crystal	space group	system	theory	remark	result
rhombohedral Nd2N	R-3m	-	rev-vdW-DF2	-	average volume per atom 23.8 Å^3/atom
orthorhombic SrPtBi	Pnma	-	r2SCAN+rVV10	-	minimum Pt–Bi interatomic distance 2.80 angstrom; minimum Sr–Pt interatomic distance 3.24 angstrom
monoclinic Ba3YAs3	P21/c	-	r2SCAN+rVV10	-	minimum Y–As interatomic distance 2.74 angstrom; minimum Ba–As interatomic distance 3.13 angstrom
monoclinic Y6Ge2As3Te	C2/m	-	r2SCAN+rVV10	-	density of electronic states at εF 0.30 per eV per atom
tetragonal LaHfNbIr2	I-4m2	-	r2SCAN	-	DOS at EF with SOC 0.55 per eV per atom; E_coh (SOC) 6.59 eV per atom
tetragonal LaVO4	I41/amd	interstitial O, in the growth that favours it most	r2SCAN with HSE06 band edges	-	E_f(q = +4, EF = E_VBM) 1.34 eV; E_f(q = +3, EF = E_VBM) 0.64 eV; E_f(q = +1, EF = E_VBM) 1.16 eV; E_f(q = 0, EF = E_VBM) 2.10 eV; E_f(q = -1, EF = E_VBM) 5.50 eV; E_f(q = -2, EF = E_VBM) 8.82 eV
orthorhombic VW14Mo	Cmmm	-	r2SCAN	-	real part of the dielectric constant at a wavelength of 633 nm 1.7; ε″(633 nm) 26
hexagonal La3CuSiS7	P63	Cu-site vanadium	HSE06	further charges may be stable	charge-state transition level (2+/+) referenced to the VBM 0.90 eV; charge-state transition level (2+/+) under the CBM 1.77 eV
fcc Pb(111)/enargite Cu3AsS4(010) junction	-	-	r2SCAN+rVV10	-	shortest interfacial contact distance 2.71 angstrom; interface dipole Δ -1.27 eV
orthorhombic Ca2Pd2In	Cmmm	-	r2SCAN	-	plasma energy ħω_p 5.28 eV; Fermi velocity vF (rms) 7.74 ×10⁵ m/s; λ × ρ0 14.3 ×10⁻¹⁶ Ω m²; ωp,min 4.73 eV; Drude plasma energy (maximum over directions) 6.14 eV; ρλ product along the best axis 10.5 ×10⁻¹⁶ Ω m²
cubic Cr4SnSe8	F-43m	-	r2SCAN	-	average volume per atom 23.4 Å^3/atom
orthorhombic Ba3Ag9Ga2	Immm	-	r2SCAN	-	plasma energy ħω_p 3.41 eV; Fermi velocity vF (rms) 4.71 ×10⁵ m/s; λ × ρ0 21.6 ×10⁻¹⁶ Ω m²; ωp,min 3.09 eV; Drude plasma energy (maximum over directions) 3.88 eV; ρλ product along the best axis 17.6 ×10⁻¹⁶ Ω m²